Computed values

ilmenite-type CaSnO3
functional: PET-OMat-S (machine-learned potential)
unit cell volume (hexagonal axes): 415.9 Å³
number of formula units Z: 6

ordered MgCu2S1.5Se1.5 [P3m1]
functional: GGA-PBEsol
volume of the unit cell (12 atoms): 241.4 Å³
volume per atom: 20.12 Å³

MoMn [Cmmm]
functional: GGA-PBE
unit cell volume: 55.08 Å³
number of formula units Z: 2

β-Bi2Pd
functional: optB88-vdW
unit cell volume: 152.0 Å³
number of atoms in the cell: 6
volume per atom: 25.33 Å³

Ca2ScNbO6 [P4/mmm]
functional: GGA-PBEsol
conventional cell volume (10 atoms): 127.4 Å³
volume per atom: 12.74 Å³

PtAg [P4/mmm]
functional: r²SCAN
unit cell volume (Z = 1): 32.36 Å³
volume per atom: 16.18 Å³

PdTa2S6 [C2/m]
functional: r2SCAN+rVV10
volume of the conventional unit cell (Z = 2): 351.0 Å³
volume per atom: 19.50 Å³

Al4BAs4Sb [R3m]
functional: r²SCAN
unit cell volume (hexagonal axes): 670.6 Å³
number of atoms in the cell: 30

LT-TiPtGe
functional: LDA
cell volume (Z = 4): 202.5 Å³

ordered Sn1.5Ge1.5N4 [Imm2]
functional: PET-OMat-S+D3(BJ) (machine-learned potential)
volume of the unit cell: 327.9 Å³
number of atoms in the cell: 28

Mn2Ga2S5 [P-3m1]
functional: r2SCAN+U+rVV10
conventional cell volume: 180.1 Å³
number of formula units Z: 1

LiInTe2 [R3m]
functional: GGA-PBEsol
cell volume (hexagonal axes): 381.7 Å³
number of formula units Z: 3

TiNb2TaC4 [P2/m]
functional: MACE-MPA-0 (machine-learned potential)
cell volume (8 atoms): 88.39 Å³

In3GaN4 [I-42m]
functional: r²SCAN
unit cell volume: 230.9 Å³
number of formula units Z: 2

Al5InGa6O18 [P1]
functional: GGA-PBEsol
unit cell volume: 399.0 Å³
number of formula units Z: 1

LiCrNbO4 [Imma]
functional: revPBE
volume of the conventional unit cell (Z = 4): 317.0 Å³

SrCu2SiTe4 [I222]
functional: GGA-PBEsol
remark: doubtful: it relaxed to a cell whose proportions differ from the given one's by over 8%
conventional cell volume: 440.8 Å³
number of formula units Z: 2

Sr2ZrNi3Sb4 [P-4m2]
functional: r²SCAN
conventional cell volume (Z = 1): 225.1 Å³

RuNiGeSi [P21]
functional: PET-OMat-S (machine-learned potential)
cell volume V (Z = 2): 104.2 Å³

ordered Sc0.75Al0.125In0.125N [P2/m]
functional: PET-OMat-S (machine-learned potential)
volume of the conventional unit cell (16 atoms): 181.6 Å³

Sr6Ca5La3 [Pm]
functional: WC
unit cell volume: 593.5 Å³
number of formula units Z: 1

Cd3SnS4 [I-42m]
functional: r²SCAN
conventional cell volume (Z = 2): 437.4 Å³
volume per atom: 27.34 Å³

CsInSnTe4 [I-4]
functional: r2SCAN+rVV10
volume of the unit cell: 615.4 Å³
number of atoms in the cell: 14

EuRhIr [Imma]
functional: r²SCAN
unit cell volume: 219.6 Å³
number of atoms in the cell: 12
volume per atom: 18.30 Å³